With PBEsol, we obtain for SnNiTc6 in P-6m2, hexagonal a net magnetization of 0.0 μ_B/atom. Calculations on Al2PtFe in Fm-3m, cubic with r²SCAN yield a net magnetization of 0.0 μ_B/atom. Calculations on Fe3Mn in Fm-3m, cubic with r²SCAN yield a net magnetization of 2.9 μ_B/atom. Calculations on SbSe in P-3m1, trigonal with r²SCAN+D4 yield a net magnetization of 0.0 μ_B/atom. With r²SCAN, we obtain for RuMoP in Pnma, orthorhombic a net magnetization of 0.0 μ_B/atom. With HSE06, we obtain for Ta2Ti2Pb4O13 in C2221, orthorhombic a net magnetization of 0.0 μ_B/atom. Calculations on Fe4ZnGa in C2/m (spins 120° spiral) with LDA yield a net magnetization of 0.0 μ_B/atom. Calculations on IrInSr3O6 in R-3c, rhombohedral with r²SCAN yield a net magnetization of 0.0 μ_B/atom. With AM05, we obtain for rock salt NiO (remark: in its own antiferromagnetic order) a net magnetization of 0.0 μ_B/atom. Calculations on Zn2Rh3Co in P4/mmm, tetragonal with r²SCAN yield a net magnetization of 0.7 μ_B/atom. Calculations on Ni5CuZn3 in P-62m with r²SCAN yield a net magnetization of 0.1 μ_B/atom. With r²SCAN, we obtain for GaBeHgCuTe4 in I-4, tetragonal a net magnetization of 0.0 μ_B/atom.